Calculated properties

## Sn2Ge2Se2TeS (space group Pm)
optB88-vdW results
volume of the unit cell: 228.6 Å³
number of formula units Z: 1

## Heusler ScPt2Al
r²SCAN results
volume of the unit cell (16 atoms): 256.2 Å³

## BaZrO3 (space group R-3c)
rigid-ion Morse (force field) results
remark: doubtful
volume of the conventional unit cell (hexagonal axes, Z = 6): 443.3 Å³
volume per atom: 14.78 Å³

## LiAgMoO4 (space group I-4)
MACE-MPA-0 (machine-learned potential) results
unit cell volume (14 atoms): 236.8 Å³
volume per atom: 16.91 Å³

## Sn2Zn2SeTe3 (space group I4/mmm)
r²SCAN results
unit-cell volume: 427.7 Å³
number of atoms in the cell: 16

## CaZnNI (space group R3m)
PET-OMat-S (machine-learned potential) results
volume of the unit cell (hexagonal axes, Z = 3): 238.2 Å³
volume per atom: 19.85 Å³

## ordered LaP0.5As0.5 (space group P4/mmm)
MACE-MPA-0 (machine-learned potential) results
conventional cell volume (4 atoms): 115.1 Å³

## MnIrCoGe (space group F-43m)
LDA results
unit cell volume: 198.5 Å³
number of atoms in the cell: 16

## NiPt2Pd (space group P4/mmm)
GGA-PBEsol results
cell volume V (Z = 1): 55.25 Å³

## Ca2AuP (space group R3m)
r²SCAN results
volume of the conventional unit cell (hexagonal axes): 323.7 Å³
number of formula units Z: 3
volume per atom: 26.98 Å³

## CsVSe2 (space group I-42d)
r2SCAN+rVV10 results
unit cell volume: 520.5 Å³
number of formula units Z: 4

## In4N3P (space group Cm)
GFN1-xTB (tight binding) results
unit-cell volume: 315.1 Å³
number of atoms in the cell: 16
volume per atom: 19.69 Å³

## Y2PtGe3 (space group P6/mmm)
r2SCAN+rVV10 results
volume of the unit cell: 245.4 Å³
number of formula units Z: 2

## Hf2WGa3 (space group R-3m)
MACE-MPA-0 (machine-learned potential) results
cell volume (hexagonal axes, Z = 3): 304.7 Å³
volume per atom: 16.93 Å³

## AuGeBi (space group P3m1)
BEEF-vdW results
cell volume V (3 atoms): 75.34 Å³

## Ca2Ti2O5Cl2 (space group I4/mmm)
optB86b-vdW results
volume of the unit cell (Z = 2): 337.5 Å³

## HfZrB2 (space group P4/mmm)
r²SCAN results
conventional cell volume: 57.63 Å³
number of formula units Z: 1

## Li2AgScI6 (space group R3)
r2SCAN+rVV10 results
volume of the conventional unit cell (hexagonal axes, 30 atoms): 948.0 Å³

## Hg2SO4 (space group P2/c)
r2SCAN+D3 results
unit cell volume (Z = 2): 232.7 Å³
volume per atom: 16.62 Å³

## rock-salt niobium(IV) carbide (space group Fm-3m)
MEAM (force field) results
unit-cell volume (Z = 4): 94.82 Å³
volume per atom: 11.85 Å³

## Ag2Sn (space group P-1)
SevenNet-l3i5 (machine-learned potential) results
unit cell volume (6 atoms): 122.8 Å³

## Rh3Ga (space group Pmmn)
GGA-PBEsol results
unit cell volume: 108.8 Å³
number of formula units Z: 2

## Cr2Se3 (space group R-3)
SevenNet-0 (machine-learned potential) results
unit cell volume (hexagonal axes, Z = 6): 614.4 Å³

## 3C-SiC (space group F-43m)
GGA-PBEsol results
unit cell volume: 82.66 Å³
number of formula units Z: 4

## Li2AgAsSe4 (space group I-42m)
PET-MAD-S 1.6 (machine-learned potential) results
unit-cell volume (Z = 2): 386.7 Å³

## Ir6Pt (space group R-3m)
GGA-PBE results
cell volume V (hexagonal axes, Z = 3): 307.3 Å³

## antifluorite diberyllium carbide
GGA-PBE results
cell volume: 81.25 Å³
number of formula units Z: 4
volume per atom: 6.771 Å³

## Hf3TaS2Se6 (space group P2/m)
r2SCAN+D3(BJ) results
unit cell volume (Z = 1): 283.4 Å³

## K4Ti2ZnAs4 (space group P-42m)
r²SCAN results
volume of the conventional unit cell: 297.7 Å³
number of atoms in the cell: 11
volume per atom: 27.06 Å³

## K2NaGaP2 (space group Ibam)
GGA-PBE results
unit cell volume (24 atoms): 625.9 Å³

## CuTeBr (space group Fddd)
SevenNet-0+D3(BJ) (machine-learned potential) results
volume of the unit cell: 2412 Å³
number of formula units Z: 32
volume per atom: 25.12 Å³

## hexagonal strontium nickelate
r²SCAN results
volume of the unit cell (Z = 2): 118.6 Å³